r2SCAN+U+rVV10 run on Rb2CoCl5 (P2/m) finished: cell volume (Z = 1) = 228.2 Å³
SevenNet-l3i5 (machine-learned potential) run on monoclinic Li5H4F (#12) finished: cell volume = 161.3 Å³, number of atoms in the cell = 20, volume per atom = 8.063 Å³
PET-OMat-S (machine-learned potential) run on Ni3Ir2PtCu9 (Cm) finished: cell volume (Z = 2) = 374.3 Å³
r2SCAN+rVV10 run on rhombohedral Sc2SnSiSe6 (#146) finished: cell volume (hexagonal axes) = 763.2 Å³, number of atoms in the cell = 30
vdW-DF-cx run on tetragonal beryllium iodide (#142) finished: cell volume (Z = 32) = 3129 Å³
PBEsol run on SrY2Cl8 (P4/mmm) finished: cell volume = 288.1 Å³, number of atoms in the cell = 11
OFR2 run on rhombohedral Ca2Pd3Sn2 (#160) finished: cell volume (hexagonal axes, 21 atoms) = 438.2 Å³
HSE06 run on orthorhombic Nb2Ni (#69) finished: cell volume = 182.7 Å³, number of atoms in the cell = 12
BLYP run on tetragonal hafnium silicate (#141) finished: cell volume = 270.8 Å³, number of formula units Z = 4
SevenNet-l3i5 (machine-learned potential) run on epsilon-Cu3Sn (#59) finished: cell volume = 115.3 Å³, number of formula units Z = 2, volume per atom = 14.42 Å³
r2SCAN run on tetragonal Ba2MnZnSb2F2 (#115) finished: cell volume = 195.4 Å³, number of formula units Z = 1
BEEF-vdW run on tetragonal Sc2Rh4ZnCd (#123) finished: cell volume = 129.6 Å³, number of atoms in the cell = 8, volume per atom = 16.20 Å³
r2SCAN run on PrNi5 (P6/mmm) finished: cell volume (6 atoms) = 83.16 Å³
r2SCAN run on monoclinic CaGaTiN3 (#9) finished: cell volume (Z = 4) = 323.5 Å³, volume per atom = 13.48 Å³
r2SCAN run on orthorhombic KZnNiF7 (#74) finished: cell volume = 550.4 Å³, number of formula units Z = 4, volume per atom = 13.76 Å³
LDA run on CsCeO2 (P4/mmm) finished: cell volume = 84.85 Å³, number of formula units Z = 1
PBE run on orthorhombic ZrTaNbB4 (#44) finished: cell volume (14 atoms) = 152.7 Å³
SevenNet-l3i5 (machine-learned potential) run on hexagonal CsLaS2 (#194) finished: cell volume (Z = 2) = 265.3 Å³
PBE run on monoclinic MgCdZn6O8 (#8) finished: cell volume (32 atoms) = 410.1 Å³
PET-OMat-S (machine-learned potential) run on C14 Laves phase TiFe2 finished: cell volume (Z = 4) = 152.1 Å³, volume per atom = 12.67 Å³
PET-OMat-S (machine-learned potential) run on orthorhombic silver gallium telluride (#39) finished: cell volume = 1022 Å³, number of formula units Z = 8
r2SCAN+SOC run on orthorhombic VWP2 (#26) finished: cell volume = 111.6 Å³, number of atoms in the cell = 8
BEEF-vdW run on hexagonal TaReSi (#189) finished: cell volume = 134.9 Å³, number of atoms in the cell = 9
PBE run on cubic sodium (#229) finished: cell volume (2 atoms) = 74.01 Å³